When monoclinic Mg$_4$ZnO$_5$ in C2/m is calculated with DFT (r2SCAN), the bulk modulus is 171 GPa.